tetragonal Pb2ZnSeTe2 (I-4m2); LAK; cell volume per atom: 40.1 Å3/atom
GeBi4Te7 (P-3m1), -2% biaxial strain in the (0001) plane; rVV10; strain energy: 5.623 meV atom⁻¹; mean biaxial stress (tension positive): -1.320 GPa
MgSnGe2O6 (R3); LDA (remark: doubtful: it relaxed to a cell whose proportions differ from the given one's by over 8%); ΔHf: -2.09 eV per atom
rhombohedral MgSn (R-3m); r2SCAN; Sn-5s N(EF) per eV per Sn atom: 0.061; Sn-5p N(EF) per eV per Sn atom: 0.37
rhombohedral Ca3Ni7B2 (R-3m); r2SCAN; ħω_p (intraband, unscreened): 2.33 eV; minimum principal-axis bare plasma energy ħω_p,min: 1.90 eV; lowest plasmon energy: 9.55 eV; plasmonic quality factor −ε1/ε2 at 633 nm: 0.39; αs (opaque sample): 40 %; T_vis of a 10 nm film: 32 %
triclinic C16H22Br6F2N2Sn (P-1); r²SCAN+rVV10; minimum nitrogen–hydrogen bond distance d_min: 1.03 Å; minimum hydrogen–carbon bond distance d_min: 1.08 Å; minimum carbon–fluorine bond distance d_min: 1.35 Å; smallest carbon–carbon separation d_min: 1.38 Å; minimum hydrogen–bromine bond distance d_min: 2.47 Å; minimum tin–bromine bond distance d_min: 2.61 Å
orthorhombic Y2Ni2SiC (Immm); r2SCAN; electric field gradient (EFG) Vzz at yttrium nuclei: 10.4 ×10²¹ V/m²; electric field gradient asymmetry η at the yttrium nucleus: 0.32; electric field gradient (EFG) Vzz at nickel nuclei: -1.35 ×10²¹ V/m²; electric field gradient asymmetry η at the nickel nucleus: 0.49; Ni quadrupolar coupling constant CQ (absolute value): 5.28 MHz; highest Ni NQR frequency: 2.74 MHz
tetragonal LaNiPdSnAs (P4/nmm); r2SCAN; La 5d orbital occupancy per atom: 2.2; DOS-weighted average of E − EF over occupied La 5d states: -2.64 eV; La 4f orbital occupancy per atom: 0.2; DOS-weighted average of E − EF over occupied La 4f states: -1.89 eV; Ni 3d orbital occupancy per atom: 8.9; DOS-weighted average of E − EF over occupied Ni 3d states: -2.06 eV
trigonal CoAs2O6 (P-31m), T/K = 300; r²SCAN+U; phonon thermal conductivity (κph): 20 W m-1 K-1; kL (no isotope scattering): 20 W m-1 K-1; κL at 100 nm grain size: 12 W m-1 K-1; lattice thermal diffusivity αL: 7.0 mm²/s; volumetric specific heat at constant volume: 2.85 MJ/(m³ K); heat-capacity-weighted anharmonic linewidth-to-frequency ratio in percent: 0.87
cubic Li4AgCu3F12 (Im-3); r²SCAN+U; ε2^inter(0.5 eV): 1.2; ε2^inter(0.75 eV): 0.01; ε2^inter(1 eV): 0.00; ε2^inter(1.25 eV): 0.30; ε2^inter(1.5 eV): 1.2; ε2^inter(2 eV): 0.28
KAsF6 (C2/m), (010) surface, 11.5 Å film; HSE06; calculated band gap: 8.42 eV
Ca3Pd9B2As (P-3m1); r2SCAN; ε2^inter(0.5 eV): 73; ε2^inter(0.75 eV): 61; ε2^inter(1 eV): 40; ε2^inter(1.25 eV): 28; ε2^inter(1.5 eV): 18; ε2^inter(2 eV): 16